Simulation summary

- F-43m GaSb (111)A/P63/mmc WS2 (0001): r2SCAN+rVV10 interface separation energy 0.34 J/m², shortest interatomic distance across the interface 3.33 angstrom, dipole potential step across the interface -0.29 eV
- Fm-3m KCl (100)/C2/c SrGa4O7 (001): r2SCAN+rVV10 interface separation energy 0.435 J/m², shortest interatomic distance across the interface 2.34 angstrom, dipole potential step across the interface -1.85 eV